Compound & Space group & Functional & Result \\
\hline
ferrous carbonate & #15 & r²SCAN+U & volume of the unit cell (20 atoms) 195.8 Å³; volume per atom 9.790 Å³ \\
Pb3SnSeSTe2 & Cm & HSE06 & cell volume V 493.9 Å³; number of formula units Z 2 \\
HfZr$_{2}$TaSi$_{4}$ & #25 & PET-OMat-S (machine-learned potential) & conventional cell volume 140.3 Å³; number of formula units Z 1 \\
AuGa2 & Fm-3m & PBE & cell volume V 239.5 Å³; number of formula units Z 4 \\
C$_{20}$H$_{10}$N$_{4}$O$_{4}$ & #64 & r²SCAN+rVV10 & unit cell volume 1494 Å³; number of atoms in the cell 152 \\
CoAlSi & #139 & r2SCAN & unit cell volume (12 atoms) 161.9 Å³ \\
Y2PtTe & R-3m & SevenNet-0 (machine-learned potential) & cell volume V (hexagonal axes) 339.7 Å³; number of atoms in the cell 12 \\
ordered Ga$_{0.5}$Al$_{0.5}$Bi & #160 & PBE+D3 & unit cell volume (hexagonal axes, 12 atoms) 396.8 Å³ \\
La2Ni3Ge & P-6m2 & PBEsol & volume of the conventional unit cell 116.4 Å³; number of formula units Z 1 \\
InGa$_{4}$N$_{2}$As$_{3}$ & #160 & mBEEF & unit cell volume (hexagonal axes) 574.0 Å³; number of formula units Z 3; volume per atom 19.13 Å³ \\
Li$_{2}$Sr$_{12}$Mn$_{4}$Ru$_{3}$O$_{27}$ & #143 & r²SCAN+U & unit cell volume (Z = 1) 638.9 Å³ \\
TaRu$_{6}$Al$_{5}$ & #65 & r2SCAN & unit cell volume 328.6 Å³; number of formula units Z 2 \\
Li$_{10}$Mg$_{4}$O$_{9}$ & #137 & HSE06 & cell volume (Z = 2) 434.7 Å³ \\
Zr$_{2}$Ag & #139 & PBEsol & unit cell volume 123.4 Å³; number of formula units Z 2 \\
wurtzite InAs & P63mc & PBEsol & unit-cell volume (Z = 2) 113.0 Å³ \\
Cs$_{3}$AlGe$_{2}$O$_{7}$ & #15 & r²SCAN+rVV10 & conventional cell volume 998.9 Å³; number of atoms in the cell 52; volume per atom 19.21 Å³ \\
Sc$_{2}$MgAl$_{9}$ & #123 & r2SCAN & unit-cell volume 205.7 Å³; number of formula units Z 1 \\
Cs$_{2}$KAsI$_{6}$ & #225 & PBE & unit cell volume 1981 Å³; number of atoms in the cell 40 \\
molybdenum(VI) oxide & #129 & r²SCAN+U & volume of the unit cell 113.6 Å³; number of atoms in the cell 8; volume per atom 14.20 Å³ \\
Cs3KRb2Au3F3 & Cm & PET-MAD-S 1.6 (machine-learned potential) & unit-cell volume (Z = 2) 758.1 Å³; volume per atom 31.59 Å³ \\
Mg2SnSiN4 & Aem2 & MACE-MPA-0 (machine-learned potential) & unit cell volume (32 atoms) 403.9 Å³; volume per atom 12.62 Å³ \\
BiVO4 & Ama2 & r²SCANh & cell volume 427.4 Å³; number of atoms in the cell 24 \\
K$_{5}$AuCl$_{4}$ & #12 & PET-OMAD-S (machine-learned potential) & unit cell volume (Z = 2) 633.0 Å³ \\
Cu$_{2}$GaAlO$_{4}$ & #164 & PBEsol & cell volume 83.46 Å³; number of formula units Z 1 \\
PdPtGe$_{2}$ & #99 & PBEsol & cell volume V (Z = 1) 62.11 Å³ \\
Ag2Au4In3Ga3O12 & C2/m & HSE06 & unit-cell volume 642.7 Å³; number of formula units Z 2; volume per atom 13.39 Å³ \\
SnSi$_{3}$CGe$_{3}$ & #38 & HSE06 & cell volume V 299.6 Å³; number of atoms in the cell 16 \\
Rb3PCl6 & P21/c & r²SCAN+rVV10 & unit-cell volume 610.0 Å³; number of atoms in the cell 20; volume per atom 30.50 Å³ \\
ordered Mg$_{0.5}$Zn$_{0.5}$O & #160 & r2SCAN & unit cell volume (hexagonal axes, 12 atoms) 141.9 Å³ \\
Cs$_{2}$MnO$_{3}$ & #5 & r²SCAN+U & volume of the conventional unit cell 535.4 Å³; number of atoms in the cell 24; volume per atom 22.31 Å³ \\
Zr$_{3}$Si$_{3}$N$_{8}$ & #146 & PBEsol & cell volume V (hexagonal axes) 489.7 Å³; number of atoms in the cell 42 \\
BaZnGe & #129 & r2SCAN & unit cell volume (6 atoms) 158.8 Å³; volume per atom 26.47 Å³ \\